First-principles data

compound; theory; remark; theoretical E_g of the dielectric [eV]
a-Ga0.9Sr0.1O1.45 on a 4H-SiC substrate; dielectric-dependent PBE0; a learned potential made the glass; 4.886
a-Hf0.7Al0.3O1.85 on a Si substrate; dielectric-dependent PBE0; "a learned potential made the glass; this method failed its lab check"; 6.378
amorphous In2Si2O7 on monolayer WSe2; dielectric-dependent PBE0; "a learned potential made the glass; this method failed its lab check"; 5.195
amorphous Sc1O1.09N0.27 on 3C-SiC; dielectric-dependent PBE0; "a learned potential made the glass; this method failed its lab check"; 4.259
a-Si0.5Ta0.5O1.93N0.21 on a GaN substrate; dielectric-dependent PBE0; a learned potential made the glass; 6.152
a-Ga0.9Nb0.1O1.6 on a GaN substrate; dielectric-dependent PBE0; a learned potential made the glass; 5.134
a-Al0.6B0.4O1.5 on a GaN substrate; dielectric-dependent PBE0; a learned potential made the glass; 8.324
a-Ho0.7Si0.3O1.65 on a GaN substrate; dielectric-dependent PBE0; "a learned potential made the glass; 4f levels left out"; 6.363
amorphous HfO2 on Si; dielectric-dependent PBE0; "a learned potential made the glass; this method failed its lab check"; 6.232
a-La0.9Al0.1O0.91N0.39 on a Si substrate; dielectric-dependent PBE0; "a learned potential made the glass; this method failed its lab check"; 3.104
amorphous Hf0.6La0.4O1.54N0.17 on GaAs; dielectric-dependent PBE0; "a learned potential made the glass; this method failed its lab check"; 4.841
a-Al2Mg2O5 on a 4H-SiC substrate; dielectric-dependent PBE0; a learned potential made the glass; 6.591